Calculated properties

Bi2MgO4 (space group P42/mbc), lead replacing bismuth; the study of a defect (r2SCAN, against HSE06's band edges, with one trapped carrier's self-interaction removed); defect's formation energy in mid-gap, under the growth that favours it 0.54 eV; peak energy of the acceptor's emission 1.40 eV
Ta2Ni9Cu (space group P4/mmm); r²SCAN (remark: the magnetic order is undecided); largest atomic moment 0.31 μB; magnetisation 0.04 T; size of the spin polarisation at Fermi level 55 %; lead of parallel spins over the best other order 0.0 meV per magnetic atom
K4HfSe4 (space group P42/nmc); r2SCAN+rVV10; electrons per atom (filled shells, K 3p) 6.0; band centre from the valence band top (filled shells, K 3p) -13.16 eV; electrons per atom (filled shells, Hf 5d) 2.8; electrons per atom (filled shells, Se 4p) 5.0; band centre from the valence band top (filled shells, Se 4p) -1.09 eV
cubic SrTiO3(100)/hexagonal WSe2(0001) stack; r2SCAN+rVV10; work of separation 0.461 J/m²; shortest distance across 2.92 Å; interface dipole 0.322 eV
Zr6O (space group P-31m), (2-1-12) surface; r²SCAN; work function 3.32 eV
TaW3Mo2N6 (space group P3m1); r²SCAN; density of states within about 0.4 eV of the Fermi level 0.643 states/eV per atom
ordered BaSe0.25S0.75 (space group P2/m); HSE; calculated least direct gap 2.69 eV; calculated band gap with spin-orbit coupling 2.67 eV
amorphous Si71La18B11 oxynitride with 27% N; r2SCAN+rVV10 (remark: a learned potential made the glass); longitudinal speed of sound 5.72 km/s; transverse speed of sound 3.32 km/s
TmNi2RuBe2 (space group Cmmm), (010) surface, no spin; DFT-LDA; surface energy 2.49 J/m²
InGaAlSb3 (space group Cm), +3% uniaxial strain along [001]; r²SCAN; lowest optical phonon at the zone centre (negative if imaginary) 49.78 cm⁻¹
LiGe (space group Cmcm); r2SCAN, from the Fermi surface; mean plasma frequency 6.34 eV
Al2Te2Se (space group Imm2); r2SCAN+rVV10 and r2SCAN; elastic constant (C11) 76.2 GPa; elastic constant (C12) 5.6 GPa; elastic constant (C13) 17.2 GPa; elastic constant (C22) 82.5 GPa; elastic constant (C23) 18.5 GPa; elastic constant (C33) 37.6 GPa
Ni6O7 (space group P-1), absolute temperature 300 K; r2SCAN+U; lattice thermal conductivity 9.7 W/(m K); isotopically pure lattice thermal conductivity 9.8 W/(m K); lattice thermal conductivity in 100 nm grains 6.2 W/(m K); lattice thermal diffusivity 2.8 mm²/s; isochoric heat capacity 3.41 MJ/(m³ K); heat capacity weighted anharmonic linewidth percent of frequency 1.6
ScPO4·2H2O (space group P21/c); r²SCAN; energy above hull 3 meV/atom; cohesive energy 4.92 eV/atom; density 2.35 g/cm³; vs lab value: density = 2.36 g/cm³ (kolbeckite)
La3Ru (space group Cmcm); r²SCAN; interband ε2 (3 eV) 15; interband ε2 (5 eV) 4.8
Fm-3m Pt(111) on P-31m CdAs2O6(10-10), fit 2; r2SCAN+rVV10 with HSE06 band edges (remark: this method failed a lab check: a barrier's change between two metals on one substrate); electron barrier 1.02 eV; hole barrier 3.20 eV